DFT results

CaTi0.5Ge0.5O3/BiAl0.75Sc0.25O3 on BiAl0.75Sc0.25O3(001) by a dielectric-dependent hybrid+SOC (remark: this method failed a lab check: barrier for electrons) → CBO (second layer relative to the first layer) -0.651 eV
In0.5625Al0.4375P/GaP0.5625Sb0.4375 on Al0.0625Ga0.9375As(001) by HSE06+SOC → CBO (second layer relative to the first layer) 0.152 eV, VBO (first layer relative to the second layer) -1.01 eV, calculated E$_{g}$(first layer) 2.20 eV, calculated E$_{g}$(second layer) 1.35 eV
AlP/Al0.4375Ga0.5625P on GaP(110) by HSE06+SOC → CBO (second layer relative to the first layer) 0.340 eV, VBO (first layer relative to the second layer) -0.331 eV, calculated E$_{g}$(first layer) 2.193 eV, calculated E$_{g}$(second layer) 2.202 eV